Simulation summary

Compound; Symmetry; System; Functional; Remark; Result
Ba2Ta5O9; P4/mmm; -; DFT (r2SCAN); -; "barium electric field gradient (Vzz) -0.40 ×10²¹ V/m²; η of the EFG at Ba 0.00; magnitude of e²qQ/h at the Ba site 2.27 MHz; maximum barium nuclear quadrupole resonance (NQR) frequency 1.13 MHz"
Hg2SnSe4; I-4; -; r2SCAN+SOC; The undoped crystal's own electrons and holes change the coefficient by 10 μV/K or more up to 10¹⁸ per cm³ at 600 K and up to 10¹⁹ at 900 K, and the second set's often at heavier doping and lower temperature too. Those values, of which some even have their sign reversed, hang on the gap, and on giving electrons and holes the same relaxation time. r2SCAN usually makes a gap too narrow. HSE06 gives these bands a gap of 0.91 eV; "intrinsic electron or hole concentration at 300 K 1.8e+14 cm^-3; intrinsic electron or hole concentration at 600 K 8.5e+16 cm^-3; intrinsic electron or hole concentration at 900 K 9.7e+17 cm^-3"
Ag3TaSSe3; R3m; -; HLE16; -; "⟨ε∞⟩ 3.939; long-wavelength refractive index n∞ averaged over polarisation directions 1.985; ne − no 0.001"
Mg2InTaO6; R3; -; Boltzmann equation in the hybrid HSE06; -; "off-diagonal share of the lattice thermal conductivity at 300 K in an HSE06 BTE calculation 4.10 %; lattice thermal conductivity anisotropy ratio κ_max/κ_min at 300 K (BTE, HSE06) 1.07; lowest principal lattice thermal conductivity (LTC) at 300 K from an HSE06 phonon BTE calculation 7.81 W/mK; mean ratio of phonon linewidth to phonon frequency at 300 K from the Boltzmann equation with HSE06 force constants 1.76 %; HSE06 lattice thermal conductivity κ_lat at 300 K, averaged over x, y and z 7.99 W/mK"
MgGa12; Im-3; -; DFT (r2SCAN); -; "interband ε2 at 0.5 eV 252; interband ε2 at 0.75 eV 127; interband ε2 at 1 eV 97; interband ε2 at 1.25 eV 62; interband ε2 at 1.5 eV 38; interband ε2 at 2 eV 17"
Zr4TaWAu2; P4/mmm; 1 + 1 superlattice; SevenNet-l3i5 (machine-learned potential); -; formation enthalpy -0.2 eV/atom
CoPtRuO6; P-31c; at 300 K; r2SCAN+U; "metallic, and in good metals electrons carry most of the heat; the lattice part leaves out scattering by electrons, so may be too high"; "κL 8.9 W/mK; isotopically pure κph 8.9 W/mK; κ_lat (grain size 100 nm) 6.1 W/mK; lattice contribution to the thermal diffusivity 3.0 mm²/s; CV/V 2.92 MJ/(m³ K); specific-heat-weighted anharmonic phonon linewidth in percent of frequency 1.0"
ordered Cs2Rb0.5Na0.5As; P-6m2; -; r2SCAN+rVV10; -; "rubidium electric field gradient (Vzz) 11.5 ×10²¹ V/m²; η of the EFG at Rb 0.00; magnitude of e²qQ/h at the Rb site 37.0 MHz; maximum rubidium nuclear quadrupole resonance (NQR) frequency 18.5 MHz; sodium electric field gradient (Vzz) 1.51 ×10²¹ V/m²; η of the EFG at Na 0.00"